First-principles data

| Crystal | Space group | lab value | Method | Remark | Result |
|---|---|---|---|---|---|
| MgCd2Se2S | Cmc21 | - | r2SCAN+rVV10 | - | elastic tensor component C11 78.4 GPa; elastic tensor component C12 48.0 GPa; elastic tensor component C13 41.0 GPa; elastic tensor component C22 77.0 GPa; elastic tensor component C23 40.7 GPa; elastic tensor component C33 86.1 GPa |
| Sr3Sc2Au2O5Se2 | I4/mmm, #139 | - | r2SCAN+D3(BJ) | - | lowest zone-center optical phonon frequency (negative if imaginary) -68.99 1/cm |
| Co2HfGa | P4/mmm, #123 | Co2HfGa (L2_1, Fm-3m): Curie-Weiss temperature 188 K | r2SCAN | - | θ_CW 314 K |
| tetragonal WSi2(001) on a cubic Rb2TeCl6(100) substrate | - | - | r2SCAN+rVV10 | - | minimum interfacial distance 2.22 Å; interface dipole (ID) 0.95 eV |
| Ba2Ag2Zn15 | R-3m, #166 | - | r2SCAN | - | resistivity–mean free path product along the worst axis 20.0 ×10⁻¹⁶ Ω m² |
| amorphous La56Hf44 oxynitride with 13% N | - | - | r2SCAN+rVV10 | a learned potential made the glass | specific heat capacity in the harmonic approximation at 100 K 0.143 J/g·K; specific heat capacity in the harmonic approximation at 150 K 0.201 J/g·K; specific heat capacity in the harmonic approximation at 200 K 0.242 J/g·K; specific heat capacity in the harmonic approximation at 250 K 0.272 J/g·K; specific heat capacity in the harmonic approximation at room temperature 0.292 J/g·K; specific heat capacity in the harmonic approximation at 400 K 0.317 J/g·K |
| orthorhombic SrZrO3(010) on a cubic RuAl(100) substrate | - | - | r2SCAN+rVV10 | this method missed its lab check | bulk static dielectric constant of the film material along the film normal 36.0; bulk ε_∞,zz of the film material (z along the film normal) 4.25 |
| YHfRh | Imma | - | r2SCAN | - | volume per atom 21.2 Å³ per atom |